formula; space group; functional; E_coh (SOC) [eV atom⁻¹]
LuTa3O9; P21/m; DFT (r2SCAN); 7.30
Cl4 F2 Os1 Rb2; I4/mmm; r2SCAN+rVV10; 3.72
Fe1 Hf1 K1 S3; P21/m; DFT (r2SCAN); 4.80
yttrium oxytungstate; P42/mnm; DFT (r2SCAN); 6.87
LiHfO(PO4); C2/c; DFT (r2SCAN); 6.14